Calculated properties

Q: What does r2SCAN give for TaPd₂Au₆ (space group #12)?
A: The Drude plasma frequency is 3.65 eV, the rms band velocity at the Fermi level is 3.80 ×10⁵ m/s, the product of resistivity and mean free path is 16.0 ×10⁻¹⁶ Ω m², the minimum plasma frequency is 3.50 eV, the maximum plasma frequency is 3.80 eV and the product of bulk resistivity and mean free path (ρ0λ) along the optimal axis is 14.6 ×10⁻¹⁶ Ω m².

Q: What does r2SCAN give for MgIr₈ (space group #139)?
A: The Drude plasma frequency is 3.86 eV, the rms band velocity at the Fermi level is 3.12 ×10⁵ m/s, the product of resistivity and mean free path is 11.4 ×10⁻¹⁶ Ω m², the minimum plasma frequency is 3.16 eV, the maximum plasma frequency is 4.98 eV and the product of bulk resistivity and mean free path (ρ0λ) along the optimal axis is 7.41 ×10⁻¹⁶ Ω m².

Task: estimate the r2SCAN result for Zr₅Sn₂C₃ (space group #166).
Answer: Drude plasma frequency 4.37 eV, rms band velocity at the Fermi level 6.80 ×10⁵ m/s, product of resistivity and mean free path 18.3 ×10⁻¹⁶ Ω m², minimum plasma frequency 2.74 eV, maximum plasma frequency 4.99 eV and product of bulk resistivity and mean free path (ρ0λ) along the optimal axis 14.3 ×10⁻¹⁶ Ω m²

Task: estimate the r2SCAN result for Nb₁₂RuAu₃ (space group #47).
Answer: Drude plasma frequency 2.54 eV, rms band velocity at the Fermi level 1.93 ×10⁵ m/s, product of resistivity and mean free path 16.8 ×10⁻¹⁶ Ω m², minimum plasma frequency 2.45 eV, maximum plasma frequency 2.67 eV and product of bulk resistivity and mean free path (ρ0λ) along the optimal axis 16.1 ×10⁻¹⁶ Ω m²

Q: What does r2SCAN give for TiNb₃C₄ (space group #65)?
A: The Drude plasma frequency is 6.29 eV, the rms band velocity at the Fermi level is 7.06 ×10⁵ m/s, the product of resistivity and mean free path is 9.13 ×10⁻¹⁶ Ω m², the minimum plasma frequency is 6.21 eV, the maximum plasma frequency is 6.35 eV and the product of bulk resistivity and mean free path (ρ0λ) along the optimal axis is 8.95 ×10⁻¹⁶ Ω m².

Task: estimate the r²SCAN+rVV10 result for BaCa₃Ni (space group #31).
Answer: Drude plasma frequency 1.69 eV, rms band velocity at the Fermi level 2.59 ×10⁵ m/s, product of resistivity and mean free path 48.3 ×10⁻¹⁶ Ω m², minimum plasma frequency 1.45 eV, maximum plasma frequency 1.81 eV and product of bulk resistivity and mean free path (ρ0λ) along the optimal axis 42.8 ×10⁻¹⁶ Ω m²

Task: estimate the r2SCAN result for Sr₁₂Au₆In (space group #204).
Answer: Drude plasma frequency 1.78 eV, rms band velocity at the Fermi level 2.37 ×10⁵ m/s and product of resistivity and mean free path 39.9 ×10⁻¹⁶ Ω m²

Task: estimate the r²SCAN+rVV10 result for Ba₄GaBi₈ (space group #25).
Answer: Drude plasma frequency 3.41 eV, rms band velocity at the Fermi level 6.34 ×10⁵ m/s, product of resistivity and mean free path 30.6 ×10⁻¹⁶ Ω m², minimum plasma frequency 1.42 eV, maximum plasma frequency 4.28 eV and product of bulk resistivity and mean free path (ρ0λ) along the optimal axis 21.8 ×10⁻¹⁶ Ω m²

Q: What does r2SCAN give for Hf₃NbRh₂ (space group #123)?
A: The Drude plasma frequency is 4.57 eV, the rms band velocity at the Fermi level is 4.76 ×10⁵ m/s, the product of resistivity and mean free path is 11.8 ×10⁻¹⁶ Ω m², the minimum plasma frequency is 2.40 eV, the maximum plasma frequency is 5.33 eV and the product of bulk resistivity and mean free path (ρ0λ) along the optimal axis is 8.69 ×10⁻¹⁶ Ω m².

Q: What does r2SCAN give for Ni₃Pd₄ (space group #12)?
A: The Drude plasma frequency is 5.17 eV, the rms band velocity at the Fermi level is 3.68 ×10⁵ m/s, the product of resistivity and mean free path is 9.53 ×10⁻¹⁶ Ω m², the minimum plasma frequency is 5.01 eV, the maximum plasma frequency is 5.43 eV and the product of bulk resistivity and mean free path (ρ0λ) along the optimal axis is 8.43 ×10⁻¹⁶ Ω m².

Task: estimate the r2SCAN result for Y4Pt2Zn (space group R-3m).
Answer: Drude plasma frequency 3.49 eV, rms band velocity at the Fermi level 4.63 ×10⁵ m/s, product of resistivity and mean free path 19.5 ×10⁻¹⁶ Ω m², minimum plasma frequency 3.41 eV, maximum plasma frequency 3.63 eV and product of bulk resistivity and mean free path (ρ0λ) along the optimal axis 18.0 ×10⁻¹⁶ Ω m²

Q: What does r2SCAN give for Ti12IrIn3 (space group P4/mmm)?
A: The Drude plasma frequency is 1.90 eV, the rms band velocity at the Fermi level is 1.77 ×10⁵ m/s, the product of resistivity and mean free path is 27.6 ×10⁻¹⁶ Ω m², the minimum plasma frequency is 1.58 eV, the maximum plasma frequency is 2.05 eV and the product of bulk resistivity and mean free path (ρ0λ) along the optimal axis is 24.6 ×10⁻¹⁶ Ω m².

Q: What does r2SCAN give for Ba₂Pt₆SiSb (space group #12)?
A: The Drude plasma frequency is 3.26 eV, the rms band velocity at the Fermi level is 5.10 ×10⁵ m/s, the product of resistivity and mean free path is 25.4 ×10⁻¹⁶ Ω m², the minimum plasma frequency is 2.51 eV, the maximum plasma frequency is 3.63 eV and the product of bulk resistivity and mean free path (ρ0λ) along the optimal axis is 20.8 ×10⁻¹⁶ Ω m².

Q: What does r2SCAN give for Au₇Sn₃ (space group #12)?
A: The Drude plasma frequency is 5.76 eV, the rms band velocity at the Fermi level is 8.60 ×10⁵ m/s, the product of resistivity and mean free path is 13.5 ×10⁻¹⁶ Ω m², the minimum plasma frequency is 5.34 eV, the maximum plasma frequency is 5.97 eV and the product of bulk resistivity and mean free path (ρ0λ) along the optimal axis is 12.4 ×10⁻¹⁶ Ω m².

Q: What does r2SCAN give for Pt₂Zn₄GaAl (space group #187)?
A: The Drude plasma frequency is 5.96 eV, the rms band velocity at the Fermi level is 10.1 ×10⁵ m/s, the product of resistivity and mean free path is 14.5 ×10⁻¹⁶ Ω m², the minimum plasma frequency is 4.15 eV, the maximum plasma frequency is 6.69 eV and the product of bulk resistivity and mean free path (ρ0λ) along the optimal axis is 12.0 ×10⁻¹⁶ Ω m².

Task: estimate the r2SCAN result for YMg₂Au₂ (space group #11).
Answer: Drude plasma frequency 4.12 eV, rms band velocity at the Fermi level 5.66 ×10⁵ m/s, product of resistivity and mean free path 18.2 ×10⁻¹⁶ Ω m², minimum plasma frequency 3.62 eV, maximum plasma frequency 4.51 eV and product of bulk resistivity and mean free path (ρ0λ) along the optimal axis 15.7 ×10⁻¹⁶ Ω m²

Q: What does r2SCAN give for FeNiP (space group #129)?
A: The Drude plasma frequency is 1.84 eV, the rms band velocity at the Fermi level is 2.23 ×10⁵ m/s, the product of resistivity and mean free path is 35.3 ×10⁻¹⁶ Ω m², the minimum plasma frequency is 1.79 eV, the maximum plasma frequency is 1.93 eV and the product of bulk resistivity and mean free path (ρ0λ) along the optimal axis is 35.1 ×10⁻¹⁶ Ω m².

Task: estimate the r2SCAN result for Nb₃Bi (space group #223).
Answer: Drude plasma frequency 2.01 eV, rms band velocity at the Fermi level 2.99 ×10⁵ m/s and product of resistivity and mean free path 39.0 ×10⁻¹⁶ Ω m²

Task: estimate the r2SCAN result for Ba₃Ag₂Zn₄ (space group #12).
Answer: Drude plasma frequency 3.87 eV, rms band velocity at the Fermi level 5.20 ×10⁵ m/s, product of resistivity and mean free path 18.6 ×10⁻¹⁶ Ω m², minimum plasma frequency 3.39 eV, maximum plasma frequency 4.19 eV and product of bulk resistivity and mean free path (ρ0λ) along the optimal axis 17.3 ×10⁻¹⁶ Ω m²

Q: What does r2SCAN give for Rh₄PdPt₅ (space group #123)?
A: The Drude plasma frequency is 6.25 eV, the rms band velocity at the Fermi level is 4.21 ×10⁵ m/s, the product of resistivity and mean free path is 5.95 ×10⁻¹⁶ Ω m², the minimum plasma frequency is 5.18 eV, the maximum plasma frequency is 6.72 eV and the product of bulk resistivity and mean free path (ρ0λ) along the optimal axis is 4.98 ×10⁻¹⁶ Ω m².

Q: What does r2SCAN give for V₆RhAl (space group #200)?
A: The Drude plasma frequency is 2.88 eV, the rms band velocity at the Fermi level is 2.17 ×10⁵ m/s and the product of resistivity and mean free path is 14.5 ×10⁻¹⁶ Ω m².

Task: estimate the r2SCAN result for IrPd₂Zn₄ (space group #139).
Answer: Drude plasma frequency 5.59 eV, rms band velocity at the Fermi level 8.47 ×10⁵ m/s, product of resistivity and mean free path 14.0 ×10⁻¹⁶ Ω m², minimum plasma frequency 4.79 eV, maximum plasma frequency 6.92 eV and product of bulk resistivity and mean free path (ρ0λ) along the optimal axis 9.43 ×10⁻¹⁶ Ω m²

Task: estimate the r2SCAN result for Mg₁₇AgZn₁₁ (space group #8).
Answer: Drude plasma frequency 4.27 eV, rms band velocity at the Fermi level 6.29 ×10⁵ m/s, product of resistivity and mean free path 18.4 ×10⁻¹⁶ Ω m², minimum plasma frequency 4.21 eV, maximum plasma frequency 4.36 eV and product of bulk resistivity and mean free path (ρ0λ) along the optimal axis 17.7 ×10⁻¹⁶ Ω m²

Task: estimate the r2SCAN result for Ni₅InAl₄ (space group #123).
Answer: Drude plasma frequency 6.51 eV, rms band velocity at the Fermi level 6.88 ×10⁵ m/s, product of resistivity and mean free path 8.31 ×10⁻¹⁶ Ω m², minimum plasma frequency 5.75 eV, maximum plasma frequency 6.86 eV and product of bulk resistivity and mean free path (ρ0λ) along the optimal axis 7.68 ×10⁻¹⁶ Ω m²

Task: estimate the r2SCAN result for MgHf₃Ni₈ (space group #160).
Answer: Drude plasma frequency 2.46 eV, rms band velocity at the Fermi level 2.40 ×10⁵ m/s, product of resistivity and mean free path 22.0 ×10⁻¹⁶ Ω m², minimum plasma frequency 2.46 eV, maximum plasma frequency 2.48 eV and product of bulk resistivity and mean free path (ρ0λ) along the optimal axis 21.2 ×10⁻¹⁶ Ω m²

Q: What does r2SCAN give for Rb₂NpIr₃O₁₂ (space group #166)?
A: The Drude plasma frequency is 1.75 eV, the rms band velocity at the Fermi level is 2.64 ×10⁵ m/s, the product of resistivity and mean free path is 48.4 ×10⁻¹⁶ Ω m², the minimum plasma frequency is 0.66 eV, the maximum plasma frequency is 2.09 eV and the product of bulk resistivity and mean free path (ρ0λ) along the optimal axis is 35.3 ×10⁻¹⁶ Ω m².

Task: estimate the r2SCAN result for SrRu₂BP (space group #107).
Answer: Drude plasma frequency 2.65 eV, rms band velocity at the Fermi level 4.67 ×10⁵ m/s, product of resistivity and mean free path 34.0 ×10⁻¹⁶ Ω m², minimum plasma frequency 1.56 eV, maximum plasma frequency 3.05 eV and product of bulk resistivity and mean free path (ρ0λ) along the optimal axis 26.3 ×10⁻¹⁶ Ω m²

Q: What does r2SCAN give for LaCeY₂N₄ (space group #10)?
A: The Drude plasma frequency is 2.12 eV, the rms band velocity at the Fermi level is 2.64 ×10⁵ m/s, the product of resistivity and mean free path is 42.6 ×10⁻¹⁶ Ω m², the minimum plasma frequency is 2.07 eV, the maximum plasma frequency is 2.17 eV and the product of bulk resistivity and mean free path (ρ0λ) along the optimal axis is 36.7 ×10⁻¹⁶ Ω m².

Q: What does r2SCAN give for Ti4Cu3Zn2 (space group C2/m)?
A: The Drude plasma frequency is 2.61 eV, the rms band velocity at the Fermi level is 2.42 ×10⁵ m/s, the product of resistivity and mean free path is 18.8 ×10⁻¹⁶ Ω m², the minimum plasma frequency is 2.12 eV, the maximum plasma frequency is 3.04 eV and the product of bulk resistivity and mean free path (ρ0λ) along the optimal axis is 13.7 ×10⁻¹⁶ Ω m².

Q: What does r²SCAN+rVV10 give for CsAgPaSe₄ (space group #11)?
A: The Drude plasma frequency is 2.28 eV, the rms band velocity at the Fermi level is 6.88 ×10⁵ m/s, the product of resistivity and mean free path is 66.0 ×10⁻¹⁶ Ω m², the minimum plasma frequency is 0.03 eV, the maximum plasma frequency is 3.95 eV and the product of bulk resistivity and mean free path (ρ0λ) along the optimal axis is 22.0 ×10⁻¹⁶ Ω m².

Task: estimate the r2SCAN result for Ba₅LaIn₆ (space group #71).
Answer: Drude plasma frequency 2.78 eV, rms band velocity at the Fermi level 4.25 ×10⁵ m/s, product of resistivity and mean free path 30.3 ×10⁻¹⁶ Ω m², minimum plasma frequency 2.24 eV, maximum plasma frequency 3.07 eV and product of bulk resistivity and mean free path (ρ0λ) along the optimal axis 25.2 ×10⁻¹⁶ Ω m²

Q: What does r2SCAN give for Ta₄NbMo (space group #12)?
A: The Drude plasma frequency is 6.79 eV, the rms band velocity at the Fermi level is 5.39 ×10⁵ m/s, the product of resistivity and mean free path is 6.03 ×10⁻¹⁶ Ω m², the minimum plasma frequency is 5.14 eV, the maximum plasma frequency is 7.64 eV and the product of bulk resistivity and mean free path (ρ0λ) along the optimal axis is 4.63 ×10⁻¹⁶ Ω m².